First-principles data

A neutral vacancy on the O sublattice in orthorhombic Ir3Ba4O10 (Cmce) (16g site at (0.23, 0.11, 0.97), under O-rich conditions) was studied in DFT (r2SCAN), where its unrelaxed formation energy equals 3.54 eV and its change of net moment equals 0.0 μB.

Within PET-OMAD-S (machine-learned potential), tetragonal PdMoV (P4/nmm) is found to have a lowest optical phonon at the zone centre (negative if imaginary) of 95.03 cm⁻¹.

Within hybrid DFT (HSE06), Mn6O11F (Amm2) is found to have a sizes of the largest moments within atomic spheres (Mn) of 3.11 μB.

Cu4SnBi (F-43m) was studied in DFT (r2SCAN), where its density equals 9.935 g/cm³, its mean distance to the nearest neighbour equals 2.724 Å, its lattice constant a equals 7.300 Å and its mean distance from the Cu site to its 6 nearest neighbours equals 2.581 Å.

Within DFT (r2SCAN), tetragonal IrRh (P4/mmm) is found to have a colour CIELAB (L*) of 91, a colour CIELAB (a*) of -1, a colour CIELAB (b*) of 1 and a colour CIELAB (C*) of 2.

Within LAK, tetragonal gamma-AlLiO2 is found to have an energy of formation of -2.97 eV/atom. When it is measured, the formation enthalpy is -1188.7 kJ/mol, or -3.0799 eV/atom (γ, 298.15 K, solution calorimetry).

A N-for-O substitution neighboring a Ge-for-In substitution in bixbyite In2O3 (Ia-3) was studied in hybrid DFT (HSE06) (remark: the host may rearrange around Ge_In–N_O(+5); Ge_In–N_O(+5) may not be converged), where its binding energy (positive if they attract) (Ge_In(+1) + N_O(+4) → Ge_In–N_O(+5)) equals -0.92 eV.

Within DFT (r2SCAN), monoclinic Zr5HfN5 (C2/m) is found to have a volume of 13.1 Å³/atom.

Within DFT (r2SCAN), Sr3Pt2Zn3 (Cmcm) is found to have a resistivity times mean free path along worst axis of 32.7 ×10⁻¹⁶ Ω m².

Within DFT (r2SCAN), monoclinic Ni3ZrSi2 (C2/m) is found to have a density of 6.89 g/cm³, an energy above competing phases of 0 meV/atom, a cohesive energy of 5.60 eV/atom and a states at Fermi level of 0.51 per eV per atom.

Within PBEsol on HSE06 bands + SOC, holes in chalcopyrite CuAlS2 (I-42d) is found to have a density of states mass of all valleys at 300 K of 1.2 m_e, an effective density of states at 300 K of 3.2 ×10¹⁹ per cm³, a modelled Seebeck coefficient at 1e18 per cm3 at 300 K of 480 μV/K, a modelled highest power factor at 300 K of 9.5 μW/(cm K²), an electronic permittivity of 5.60 and a static permittivity of 7.5.

Within DFT (PBEsol), YScGa (P4/nmm) is found to have a density of states within about 0.2 eV of the Fermi level of 1.586 states/eV per atom, a shear modulus (Hill average) of 21.60 GPa, a Young's modulus (Hill average) of 58.40 GPa, an elastic constant C11 of 77.52 GPa, an elastic constant C12 of 68.61 GPa and an elastic constant C13 of 50.10 GPa.

orthorhombic Bi2YCs3 (Ibam) was studied in r²SCAN+rVV10, where its theoretical band gap equals 0.78 eV.

hexagonal BaGeTeO6 (P-6c2) was studied in DFT (r2SCAN), where its mean longitudinal polar phonon equals 55 meV.

Within a dielectric-dependent hybrid + SOC, KNb0.75Sb0.25O3/BaSn0.5Ge0.5O3 on GdScO3(001) (remark: this method failed a lab check: barrier for electrons) is found to have an electron barrier from the first layer into the second of -0.935 eV.

Cu6SnWS8 (F-43m) (at 300 K) was studied in DFT (r2SCAN), where its cubic forces at classical thermal displacements percent of harmonic equals 20, its four phonon percent of heat carrying phonons scattering equals 14 and its tunnelling percent of conductivity equals 3.